First-principles data

tetragonal lanthanum palladium arsenide LaPd2As2 (space group P4/nmm)
functional: r²SCAN
remark: metallic, and in good metals electrons carry most of the heat
B/G ratio: 3.03
P-wave velocity VP: 4.47 km/s
shear sound velocity: 2.14 km/s
average sound velocity: 2.40 km/s
Debye characteristic temperature: 265 K
κ_min: 0.67 W m-1 K-1
experimental value: LaPd2As2 (ThCr2Si2 type, collapsed tetragonal, I4/mmm): Debye temperature 261 K (calorimetric)

orthorhombic yttrium chromium selenide YCrSe3 (space group Pnma)
functional: r²SCAN
B/G ratio: 1.69
P-wave velocity VP: 4.57 km/s
shear sound velocity: 2.63 km/s
average sound velocity: 2.92 km/s
Debye characteristic temperature: 312 K
κ_min: 0.71 W m-1 K-1